Simulation summary

Within DFT (r2SCAN), La2PtSn (Amm2) is found to have a worst-axis resistivity scaling figure of merit ρ0 × λ of 89.2 ×10⁻¹⁶ Ω m².
Within DFT (r2SCAN), intermetallic NpCo₂ (R3m) is found to have a worst-axis resistivity scaling figure of merit ρ0 × λ of 45.3 ×10⁻¹⁶ Ω m².
intermetallic Pt₇In₃ (C2/m) was studied in DFT (r2SCAN), where its worst-axis resistivity scaling figure of merit ρ0 × λ equals 24.2 ×10⁻¹⁶ Ω m².
Within DFT (r2SCAN), intermetallic ThAgSn (P6₃/mmc) is found to have a worst-axis resistivity scaling figure of merit ρ0 × λ of 43.0 ×10⁻¹⁶ Ω m².
scandium tungsten germanide (Sc₂W₃Ge₄) (P2₁/c) was studied in DFT (r2SCAN), where its worst-axis resistivity scaling figure of merit ρ0 × λ equals 49.5 ×10⁻¹⁶ Ω m².
intermetallic Ti₅Ru₄Zn (P4/mmm) was studied in DFT (r2SCAN), where its worst-axis resistivity scaling figure of merit ρ0 × λ equals 44.3 ×10⁻¹⁶ Ω m².
Within DFT (r2SCAN), scandium chromium carbide (Sc₁₂Cr₅C₁₅) (P6̄2m) is found to have a worst-axis resistivity scaling figure of merit ρ0 × λ of 83.5 ×10⁻¹⁶ Ω m² and a charge-current spin polarization Pj of -4 %.
silver aluminum antimonide (Ag₆AlSb) (P4/mmm) was studied in DFT (r2SCAN), where its worst-axis resistivity scaling figure of merit ρ0 × λ equals 20.0 ×10⁻¹⁶ Ω m².
Within DFT (r2SCAN), intermetallic BaMgAl₃ (I4̄m2) is found to have a worst-axis resistivity scaling figure of merit ρ0 × λ of 34.4 ×10⁻¹⁶ Ω m².
intermetallic CuIn (Cmcm) was studied in DFT (r2SCAN), where its worst-axis resistivity scaling figure of merit ρ0 × λ equals 9.79 ×10⁻¹⁶ Ω m².
intermetallic Y₂IrPt₃Ga₄ (P4̄m2) was studied in DFT (r2SCAN), where its worst-axis resistivity scaling figure of merit ρ0 × λ equals 18.3 ×10⁻¹⁶ Ω m².
iron rhodium silicide (FeRhSi) (P4/nmm) was studied in DFT (r2SCAN), where its worst-axis resistivity scaling figure of merit ρ0 × λ equals 105 ×10⁻¹⁶ Ω m².